Calculated properties

ReMnB4 (Pmma) by r2SCAN -> magnetic moment 0.00 μB/formula unit
tetragonal Ca2PBr (I41/amd) by r2SCAN -> net magnetic moment per formula unit 0.00 μB
trigonal Sb2TeSe2 (P3m1) by rev-vdW-DF2 -> magnetic moment per formula unit 0.00 μB
cubic RuCaSr2O6 (Fm-3m) by PBEsol+SOC (remark: not the ground state) -> total magnetic moment 1.86 μB per formula unit
monoclinic CH2O2F2 (C2/c) by r2SCAN -> magnetic moment 0.00 μB per formula unit
MoFe3Te4 (P-43m) by r2SCAN (remark: doubtful; another spin order may be lower) -> magnetic moment 8.0 μB/formula unit
Cu4MnTiO6 (Cm) by r2SCAN+U -> total spin moment 0.00 μB/formula unit
tetragonal HgAg2O2 (I41/a) by r2SCAN -> total magnetic moment 0.00 μB/formula unit
V2Sb (Pmmn) by r2SCAN -> total spin moment 0.00 μB/formula unit
tetragonal Zn3AuSr4 (P4/mmm) by r2SCAN -> net moment 0.00 μB per formula unit
hexagonal Al3CoZr2 (P63/mmc) by r2SCAN -> total magnetic moment per formula unit 2.56 μB
tetragonal NiPtFe (I4mm) by AM05 (remark: another spin order may be lower) -> total spin moment per formula unit 3.81 μB
cubic Sc3CoN (Pm-3m) by LDA -> magnetic moment 0.00 μB/formula unit
rhombohedral Mn3Li2F8 (R-3m) by LDA -> total spin moment 15.00 μB/formula unit
D03 Fe3Si by LDA -> total magnetic moment 4.73 μB per formula unit
tetragonal AgRbSe (P4/nmm) by r2SCAN+rVV10 -> magnetic moment 0.00 μB/formula unit
CsRbCd3Te4 (Ima2) by r2SCAN+rVV10 -> total spin moment per formula unit 0.00 μB
tetragonal MnBiO3 (P4mm) by PBE -> total spin moment 0.00 μB per formula unit
IrGa (P213) by PBE -> magnetic moment per formula unit 0.00 μB
monoclinic TiNi2SiO6 (P21/c) by r2SCAN+U (remark: the magnetic order is undecided) -> magnetic moment per formula unit 2.0 μB
LuY2Fe9 (R-3m) by r2SCAN (remark: another spin order may be lower) -> net moment per formula unit 18.52 μB
Hf2Mn3Fe (R-3m) by PBEsol+SOC (remark: other calculations of this phase find no net moment) -> magnetic moment per formula unit 3.26 μB
orthorhombic NiTi3B2 (Pmmm) by PBE -> total magnetic moment 0.00 μB per formula unit
LiBeCl3 (Cc) by r2SCAN0 -> magnetic moment 0.00 μB per formula unit
orthorhombic FeNiSiO4 (Imma) by r2SCAN -> net magnetic moment per formula unit 6.00 μB
orthorhombic HfAl2CaO6 (Pbca) by r2SCAN -> magnetic moment 0.00 μB per formula unit
tetragonal CuSmGe (P4/nmm) by HSE06 (remark: not the ground state) -> magnetic moment 5.34 μB per formula unit
orthorhombic Ga2Co3Mn (Cmmm) by PBEsol (remark: other calculations of this phase find no net moment) -> total magnetic moment 4.34 μB per formula unit
tetragonal VFeSbO6 (P42nm) by r2SCAN+U+rVV10 -> total spin moment 0.00 μB per formula unit
Na4Mn3ZrSe8 (R-3m) by r2SCAN -> net magnetic moment 13.00 μB per formula unit
Ba3Mn4As2P4 (Pmm2) by r2SCAN -> magnetic moment 0.00 μB per formula unit
CuNi3O4 (I4/mmm) by r2SCAN -> net moment 0.00 μB/formula unit